{"compound": "orthorhombic AlZnZr2", "space_group": "Pmmm", "method": "GAM", "volume of the unit cell [Å³]": 75.98, "number of formula units Z": 1}
{"compound": "Cr3NiSb4", "space_group": "P-3m1", "method": "MACE-MPA-0 (machine-learned potential)", "volume of the unit cell (8 atoms) [Å³]": 161.4, "volume per atom [Å³]": 20.18}
{"compound": "CaLa2Mn3O9", "space_group": "P-3c1", "method": "r2SCAN+U", "volume of the unit cell (Z = 2) [Å³]": 345.3}
{"compound": "tetragonal Be2BaAs2", "space_group": "I4/mmm", "method": "r2SCAN", "volume of the unit cell (10 atoms) [Å³]": 198.4}
{"compound": "CaInGeH", "space_group": "P3m1", "method": "PBEsol", "volume of the unit cell [Å³]": 78.36, "number of formula units Z": 1, "volume per atom [Å³]": 19.59}
{"compound": "hexagonal Ni3Ti3SiGe2", "space_group": "P-62m", "method": "PBEsol", "volume of the unit cell [Å³]": 120.7, "number of atoms in the cell": 9}
{"compound": "monoclinic AlOsO4", "space_group": "P2_1/c", "method": "CHGNet 0.3.0 (machine-learned potential)", "volume of the unit cell [Å³]": 122.5, "number of formula units Z": 2, "volume per atom [Å³]": 10.21}
{"compound": "monoclinic RuMoAs2", "space_group": "P2_1", "method": "r2SCAN+rVV10", "volume of the unit cell (Z = 2) [Å³]": 124.0, "volume per atom [Å³]": 15.50}
{"compound": "BaTiCuAs2", "space_group": "I-4m2", "method": "r2SCAN", "volume of the unit cell (Z = 2) [Å³]": 225.8}
{"compound": "K3Bi2Br9", "space_group": "P321", "method": "r2SCAN+rVV10", "volume of the unit cell [Å³]": 521.5, "number of atoms in the cell": 14}
{"compound": "hexagonal Ni6TiP4", "space_group": "P-6m2", "method": "r2SCAN", "volume of the unit cell (Z = 1) [Å³]": 127.0}
{"compound": "GeCSi6", "space_group": "Pm", "method": "PET-OMat-S (machine-learned potential)", "volume of the unit cell [Å³]": 143.0, "number of atoms in the cell": 8, "volume per atom [Å³]": 17.88}
{"compound": "monoclinic AgCu5Ba4", "space_group": "P2_1/m", "method": "r2SCAN", "volume of the unit cell [Å³]": 580.6, "number of atoms in the cell": 20}
{"compound": "tetragonal PdNi5Ta2", "space_group": "P4/mmm", "method": "r2SCAN", "volume of the unit cell [Å³]": 100.7, "number of atoms in the cell": 8}
{"compound": "perovskite strontium molybdate(IV)", "space_group": "Pm-3m", "method": "PBEsol", "volume of the unit cell (Z = 1) [Å³]": 61.86, "volume per atom [Å³]": 12.37}
{"compound": "monoclinic Si2CGe", "space_group": "Cm", "method": "PBEsol", "volume of the unit cell [Å³]": 240.8, "number of formula units Z": 4}
{"compound": "tetragonal ZnPb2N2", "space_group": "I4/mmm", "method": "LDA", "volume of the unit cell [Å³]": 172.6, "number of formula units Z": 2}
{"compound": "orthorhombic Ga4PNSb2", "space_group": "Pmm2", "method": "HSE06", "volume of the unit cell [Å³]": 172.7, "number of formula units Z": 1}
{"compound": "ZnSe", "space_group": "P3m1", "method": "PET-OMat-S+D3(BJ) (machine-learned potential)", "volume of the unit cell [Å³]": 362.8, "number of atoms in the cell": 16}
{"compound": "triclinic LiSb3O4I2", "space_group": "P1", "method": "r2SCAN", "volume of the unit cell [Å³]": 212.6, "number of atoms in the cell": 10}
{"compound": "monoclinic Al2Te2BrI", "space_group": "Cm", "method": "LDA", "volume of the unit cell (12 atoms) [Å³]": 392.0}
{"compound": "CuCNSe", "space_group": "R3m", "method": "r2SCAN", "volume of the unit cell (hexagonal axes) [Å³]": 234.5, "number of atoms in the cell": 12}
{"compound": "tetragonal MnCdP", "space_group": "P4/nmm", "method": "MACE-MPA-0 (machine-learned potential)", "remark": "doubtful: it relaxed to a cell whose proportions differ from the given one's by over 8%", "volume of the unit cell [Å³]": 93.78, "number of atoms in the cell": 6, "volume per atom [Å³]": 15.63}
{"compound": "hexagonal WZrS4", "space_group": "P-6m2", "method": "GFN1-xTB (tight binding)", "remark": "doubtful: it relaxed to a cell whose proportions differ from the given one's by over 8%", "volume of the unit cell (Z = 1) [Å³]": 114.2}
{"compound": "tetragonal In4AsPBi2", "space_group": "I-4", "method": "r2SCAN", "volume of the unit cell [Å³]": 516.3, "number of formula units Z": 2}
{"compound": "hexagonal AuCoMn2Ge2", "space_group": "P-6m2", "method": "MACE-MPA-0 (machine-learned potential)", "remark": "not the ground state", "volume of the unit cell (Z = 1) [Å³]": 89.08}
{"compound": "orthorhombic Ga5Pb3", "space_group": "C222", "method": "PBEsol", "volume of the unit cell [Å³]": 370.6, "number of atoms in the cell": 16}
{"compound": "orthorhombic antimony selenobromide", "space_group": "Pnma", "method": "r2SCAN+rVV10", "volume of the unit cell (Z = 4) [Å³]": 346.8}
{"compound": "cubic Pt2NiRu", "space_group": "Fm-3m", "method": "r2SCAN", "remark": "doubtful", "volume of the unit cell (16 atoms) [Å³]": 228.0}
{"compound": "B2 cesium bromide", "method": "LDA", "volume of the unit cell (Z = 1) [Å³]": 70.41}
{"compound": "trigonal GaB3N3As", "space_group": "P3m1", "method": "HSE12s", "volume of the unit cell [Å³]": 72.04, "number of formula units Z": 1, "volume per atom [Å³]": 9.005}
{"compound": "Sc3Zr6In", "space_group": "P21/m", "method": "r2SCAN", "volume of the unit cell [Å³]": 467.4, "number of formula units Z": 2}